Simulation summary

Crystal  Symmetry  System  Method  Average volume per atom [Å³ per atom]
ZnFe0.5V1.5O4  I41/a  random solid solution  r2SCAN+U  10.7